Simulation summary

compound  space group  method  result
C33H34BLiN2O6  P1, #1  r²SCAN+rVV10  hole mass along an axis tilted 10° from [111] 6.7 m_e; hole mass along an axis tilted 14° from [1−10] 18 m_e; hole mass along an axis tilted 8° from [10−1] 30 m_e
ZrSe2Br2  C2/m  r²SCAN+rVV10  hole mass along an axis tilted 5° from [101] 0.88 m_e; hole mass along an axis tilted 3° from [10−1] 4.1 m_e; m_h* along b 21 m_e
Cs3LaAc2O6  C2/m, #12  r2SCAN  effective mass of holes at 9° to the a-axis 1.1 m_e; m_h* along b 1.1 m_e; hole effective mass at 9° from the normal to the ab plane 1.5 m_e
Mg2ScPaN4  P2/m, #10  r2SCAN  hole mass along an axis tilted 5° from [10−1] 0.56 m_e; m_h* along b 1.4 m_e; hole mass along an axis tilted 7° from [101] 1.6 m_e
Ca2SF2  P-3m1, #164  r2SCAN  in-plane (ab) hole effective mass 1.3 m_e
Cs2Li2SrBr6  C2/m, #12  r²SCAN+rVV10  m_h* along b 1.2 m_e; m_h* along c 2.8 m_e
CsYMo2O8  P2/c, #13  r2SCAN  m_h* along c 2.6 m_e; m_h* along b 2.8 m_e; m_h* (⊥ bc plane) 40 m_e
C30H24O4P2  P-1, #2  r²SCAN+rVV10  m_h* along c 10 m_e